SmSF [P4/nmm, tetragonal] by DFT-PBEsol → f → unoccupied band transition energy within Hubbard-I 7.5 eV